Calculated properties

Within r2SCAN+U, K2CoCl2F4 (C2/m) is found to have an energy above the convex hull of 129 meV/atom and a density of 2.84 g/cm3.
NiSbSe (P2_13) was studied in r²SCAN, where its average second-order on-site IFC of Ni atoms equals 120 N/m, its average second-order on-site IFC of Sb atoms equals 132 N/m and its average second-order on-site IFC of Se atoms equals 116 N/m.
Within r²SCAN, Cu3OF5 (P-1) is found to have a spacing between the uppermost valence band and the next one of like spin of 0.00 eV.
Within PBEsol, IrCo5Al2 (Amm2) is found to have a density of states within about 0.2 eV of the Fermi energy of 1.300 states/eV per atom, a spin polarisation of the electronic states near the Fermi level of -70.75 % and a max. atomic spin moment ms of 1.419 μ_B.
The Al(Ti)-Y(Ti) associate in anatase titanium dioxide (I4_1/amd) was studied in HSE06, where its (2−/0) thermodynamic transition level above the valence band edge equals 1.26 eV and its (2−/0) thermodynamic transition level below the conduction band edge equals 2.38 eV.
A neutral Zn vacancy in chalcopyrite ZnSnP2 (I-42d) (Zn-rich) was studied in r²SCAN, where its E_form equals 3.3 eV.
C6H6N2O4S (P21) was studied in HSE06, where its calculated electronic band gap equals 4.2 eV.
Na2PuBr2Cl4 (C2/m) was studied in r2SCAN+rVV10 shifted to the HSE06 gap, where its calculated onset–gap separation (E_onset − E_gap) equals 0.23 eV, its absorption threshold for vertical transitions at α = 10 μm⁻¹ equals 4.31 eV, its direct contribution to the absorption coefficient at 589 nm equals 0.27 per μm and its maximum theoretical PV efficiency for a 0.5-micrometer-thick absorber (direct absorption only) equals 15.1 %.